First-principles data

monoclinic KCoHfS$_3$ in P2$_1$/m by DFT (r2SCAN) => hull distance 0.0 meV per atom, cohesive energy 4.90 eV per atom, density ρ 4.68 g/cm3, formation enthalpy with spin-orbit coupling -1.433 eV per atom
orthorhombic C$_6$H$_4$Ag$_2$N$_8$ in Pna2$_1$ by r2SCAN+rVV10 => hull distance 359 meV per atom, cohesive energy 4.78 eV per atom, density ρ 3.06 g/cm3